Simulation summary

Calculations on MnBC5O5Cl2 (space group Fdd2) with r²SCAN+U+rVV10 yield an enthalpy of formation of -0.69 eV per atom.

With r²SCAN+rVV10, we obtain for B2H6 (space group P21/c) an enthalpy of formation of -0.04 eV per atom.